Computed values

Q: What does LDA give for W18O49 (P2/m)?
A: The magnetic moment is 0.00 μB/formula unit.

Task: estimate the r2SCAN result for Ir2FeGa (Fm-3m).
Answer: total magnetic moment per formula unit 4.54 μB

Q: What does r2SCAN give for Ti3Mn3GeSi2 (Pnma)?
A: The net magnetic moment is 0.00 μB/formula unit.

Q: What does r2SCAN+U+rVV10 give for Tl2VCl5 (P4/mmm)?
A: The magnetic moment per formula unit is 0.00 μB.

Q: What does PBE give for Zn2SiS4 (Pmn21)?
A: The net magnetic moment is 0.00 μB per formula unit.

Q: What does r2SCAN give for Zr19C16As4 (C2/m)?
A: The magnetic moment is 0.00 μB per formula unit.

Task: estimate the r2SCAN+U result for Cu2NiF8 (C2).
Answer: net magnetic moment 0.00 μB per formula unit

Task: estimate the PBEsol result for ScB (R-3m).
Answer: magnetic moment 0.00 μB/formula unit

Q: What does HSE06 give for CdPo (F-43m)?
A: The total magnetic moment is 0.00 μB/formula unit.

Q: What does r2SCAN+U give for Mg4W2O9 (C2/c) (remark: the magnetic order is undecided)?
A: The magnetic moment per formula unit is 2.00 μB.

Q: What does WC give for TiHg (P4/mmm) (remark: doubtful; other calculations of this phase find no net moment)?
A: The net moment is 0.71 μB/formula unit.

Task: estimate the PBEsol+U+SOC result for EuPdP (P63/mmc).
Answer: magnetic moment per formula unit 6.67 μB